| Formula | Space group | Case | Method | Remark | Result |
|---|---|---|---|---|---|
| MoW2 | I4/mmm | - | DFT (PBEsol) | - | lowest optical phonon at the zone centre (negative if imaginary) 149.2 cm⁻¹; resistivity from phonons at 300 K (in the basal plane) 5.499 μΩ cm; resistivity from phonons at 300 K (along c) 5.593 μΩ cm; electron-phonon coupling constant λ 0.328; electrons' mean free path at 300 K 14.98 nm |
| Pb2MgWO6 | Pmn21 | - | r2SCAN meta-GGA | - | formation energy -2.10 eV/atom |
| Si2OF6 | C2/m | - | r2SCAN+D4 | - | density 2.42 g/cm³; energy above competing phases -4 meV/atom |
| BeRu2Sc | Fm-3m | - | r2SCAN meta-GGA | - | volume 13.5 Å³/atom |
| AuVF6 | P2/m | - | r2SCAN+U | - | net magnetic moment 0.00 μB/atom |
| Li2CaGeO4 | I-42m | - | PET-OMAD-S (machine-learned potential) | - | mean lattice thermal conductivity at 300 K 6.370 W/(m K); lattice thermal conductivity across the c axis at 300 K 7.361 W/(m K); lattice thermal conductivity along the c axis at 300 K 4.388 W/(m K); mean lattice thermal conductivity at 300 K with a single isotope of each element 6.473 W/(m K) |
| GeSiC2 | P-6m2 | neutral Ge vacancy, 36-atom host supercell | rVV10 | doubtful: the moment doesn't fit the electron count, so bands are partly filled on this k-mesh | net spin moment of the cell 3.662 μB; largest spin moment on one atom 0.488 μB |
| Cu2KClF5 | Cc | - | r2SCAN+rVV10 | - | formation energy -1.92 eV/atom |
| fcc Pd | - | +0.75% isotropic strain within the (001) plane | DFT-LDA | - | resistivity times mean free path, ρλ (in the basal plane) 4.000 10⁻¹⁶ Ω m²; resistivity times mean free path, ρλ (along c) 3.994 10⁻¹⁶ Ω m² |
| VTl3Se4 | I-43m | - | r2SCAN meta-GGA | - | density 6.79 g/cm³; energy above competing phases -65 meV/atom; cohesive energy 3.29 eV/atom |
| FeLa2LiO6 | R-3 | - | DFT (PBE) | - | largest atomic moment 2.19 μB; magnetisation 0.00 T; lead of parallel spins over the best other order -16 meV per magnetic atom |
| TmZnAsS | R-3m | - | r2SCAN meta-GGA | - | formation energy -1.31 eV/atom |